DFT results

1. Li3TlO3 (No. 14): HSEsol unit-cell volume (28 atoms) 279.2 Å³
2. TiMnFeGa (No. 216): r2SCAN+rVV10 unit-cell volume (Z = 4) 216.2 Å³
3. BaPdS3 (P63/mmc): PET-OMat-S (machine-learned potential) unit-cell volume (Z = 2) 237.5 Å³
4. CaIn2 (No. 227): PET-OMat-S (machine-learned potential) unit-cell volume (24 atoms) 674.0 Å³